## Ho6Co2Sn [Immm]
PBE results
volume of the conventional unit cell (Z = 4): 888.1 Å³
volume per atom: 24.67 Å³